Simulation summary

| Formula | Symmetry | Case | Theory | Result |
|---|---|---|---|---|
| SrMgSn₃ | I4mm | - | r²SCAN | spectral width of the hyperbolic region 0.69 eV; C* value in CIELAB colour space 6; L* value 80; redness (a*) -2; b* component in CIE L*a*b* color space -5; minimum principal-axis plasma energy ħω_p,min 1.83 eV |
| TiB₂ | P6/mmm | on the lattice of MgB2 | PBE | electronic DOS in a window of about ±0.2 eV centered on the Fermi energy 0.140 states/eV per atom |
| ordered Hf₀.₂₅Ti₀.₇₅N | Pmmm | P_N (site 2 of 3), 6.25% P | PBEsol | electronic DOS in a window of about ±0.4 eV centered on the Fermi energy 0.400 states/eV per atom |
| Cs₂Nb₃TcO₁₂ | R3m | - | r²SCAN | electronic dielectric permittivity εel (r2SCAN meta-GGA) 5.00 |
| h-MgO | P6₃/mmc | - | a calculation of effective masses (r2SCAN on HSE06's structure, without spin-orbit coupling) | effective hole mass mh* along the direction of smallest mass 0.53 mₑ; highest hole effective mass in any crystal direction 2.19 mₑ; energy separation to the next band at the valence band maximum 0.84 eV; minimum energy separation to the next conduction band for states near the CBM 5.00 eV; smallest separation ΔE_min to the next band for near-edge hole states 0.68 eV |
| CaCu₅ | P6/mmm | Y_Ca, 1 in 6 | PBEsol | lattice parameter a 4.997 Å; cell length c 4.020 Å; mean dopant-site bond length (CN = 18) 3.086 Å; change in average atomic volume -0.341 % |
| Cd3BeTe4 | P-43m | - | r²SCAN | enthalpy of formation -0.51 eV atom⁻¹ |
| ScAu₂Mg | Fm3̄m | - | PBEsol | computed energy band gap 0.00 eV |